Computed values

Formula & Symmetry & Case & Theory & Remark & Result \\
\hline
Sr2Te3O8 & C2/c & - & r2SCAN shifted to the HSE06 gap & - & refractive index at 589 nm in a direction 44° from the a axis 1.74; refractive index nb at 589 nm 1.75; refractive index n for 589 nm light polarised at 38° to the c axis 1.85 \\
Mg2BrCl3 & R-3m & Sc_Mg, Wyckoff position 9e at (0.5, 0, 0) & r2SCAN+rVV10 with HSE06 band edges & - & full width at half maximum of the emission band at 300 K for hole capture at charge 0 0.51 eV \\
tetragonal SiS2 & I-42d & Cl on S's site & r2SCAN with HSE06 band edges & - & full width at half maximum of the emission band at 300 K for hole capture at charge 0 0.59 eV \\
ScCrO4Cl & C2/m & (001) face, on: cation & r2SCAN meta-GGA & - & cation-site CO adsorption energy -0.36 eV; cation-site H2O adsorption energy -0.85 eV; cation-site adsorption energy of CO relative to that of H2O 0.48 eV \\
KYGeS4 & P21 & holes & r2SCAN+SOC & - & maximum power factor per unit relaxation time (PF/τ) at 300 K 10 ×10¹⁰ W/(m K² s); maximum power factor per unit relaxation time (PF/τ) at 600 K 18 ×10¹⁰ W/(m K² s); maximum power factor per unit relaxation time (PF/τ) at 900 K 25 ×10¹⁰ W/(m K² s) \\
C4H4BrKN2O3 & P2_1/c & - & r2SCAN+rVV10 & - & shear modulus G 8.1 GPa; Young's modulus 21.4 GPa; Poisson's coefficient ν 0.33; mass per unit volume 2.22 g/cc; B 19.0 GPa; universal elastic anisotropy (AU) 1.2 \\
CaBi2O(BO3)2 & Pnma & - & r2SCAN+rVV10 & - & distance to the convex hull 0.0 meV atom⁻¹; cohesive energy (E_coh) 5.63 eV atom⁻¹; mass per unit volume 6.55 g/cc; spin-orbit-corrected formation energy per atom -2.240 eV atom⁻¹ \\
LiNbIrAl intermetallic & F-43m & - & WC & - & wavenumber of the lowest-lying optical phonon at the Brillouin zone centre (negative if imaginary) 195.4 1/cm \\
hafnium rhodium arsenide (Hf2Rh5As) & Pbam & - & r2SCAN meta-GGA & - & PDOS(EF) of hafnium 5d orbitals per eV per atom of Hf 0.014; PDOS(EF) of rhodium 4d orbitals per eV per atom of Rh 0.091; PDOS(EF) of arsenic 4s orbitals per eV per atom of As 0.003; PDOS(EF) of arsenic 4p orbitals per eV per atom of As 0.020 \\
KLiPuBr6 & P-31c & - & r2SCAN+U & - & magnetization 0.15 T \\
Sr3Rh4Zn4 intermetallic & I-43m & - & r2SCAN meta-GGA & - & atomic volume 21 Å³ per atom \\
Na3Al2(PO4)2F3 & Cmc2_1 & - & r2SCAN meta-GGA & - & electric field gradient Vzz at Al 1.22 ×10²¹ V/m²; ηQ(Al) 0.16; absolute value of eQV_zz/h at the aluminum nucleus 4.34 MHz; highest NQR transition frequency for Al 1.29 MHz; electric field gradient Vzz at P 1.07 ×10²¹ V/m²; ηQ(P) 0.48 \\
gallium aluminum antimonide (GaAlSb2) & R3m & - & r2SCAN+rVV10 & - & K0 57 GPa \\
cubic PtP2 (100) covered by orthorhombic Sr2Nb2O7 (010), fit 2 & - & - & r2SCAN+rVV10 & - & W_sep 0.543 J m⁻²; minimum interfacial distance 1.66 Å; interface dipole -1.16 eV \\
silver tin niobium sulfide (AgSnNb2S4) & P-3m1 & - & r2SCAN meta-GGA & - & PDOS(EF) of silver 4d orbitals per eV per atom of Ag 0.005; PDOS(EF) of tin 5s orbitals per eV per atom of Sn 0.090; PDOS(EF) of tin 5p orbitals per eV per atom of Sn 0.27; PDOS(EF) of niobium 4d orbitals per eV per atom of Nb 0.52; PDOS(EF) of sulfur 3p orbitals per eV per atom of S 0.068 \\
Cr2Co5Ni intermetallic & I4/mmm & - & DFT (PBEsol) & doubtful & atomic volume 10 Å³ per atom \\